At the r²SCAN level, La$_{5}$Cu$_{6}$ (Cmmm, #65) shows an average Bader volume per La atom of 26.3 Å^3 and an average Bader volume per Cu atom of 21.9 Å^3.